Computed values

We ran r²SCAN+rVV10 on C12H32Br2CuO10 (P-1) and found that its mean electron effective mass is 9.80 electron masses.

We ran r²SCAN+rVV10 on Cs₂AgHCl₆ (P4₂/mnm) and found that its mean electron effective mass is 1.70 electron masses.

When AuVO₃ (R3̄) is calculated with DFT (PBEsol), the mean electron effective mass is 2.04 electron masses.

We ran r2SCAN meta-GGA on Ba₄B₈TeO₁₉ (Cc) and found that its mean electron effective mass is 9.00 electron masses.